[r2SCAN] cubic AlCr4S8 (aluminum chromium sulfide) in F-43m, No. 216: unit-cell volume = 963.0 Å³, number of formula units Z = 4
[r2SCAN] monoclinic Ca6Te4O12Br4 in C2/m, No. 12: cell volume V (Z = 2) = 943.3 Å³
[r2SCAN] tetragonal Li2TbN2 (lithium terbium nitride) in I4/mmm, No. 139: cell volume V (Z = 2) = 103.3 Å³
[HSE06] cubic intermetallic LiHfPd2 in Fm-3m, No. 225: volume of the conventional unit cell (16 atoms) = 257.5 Å³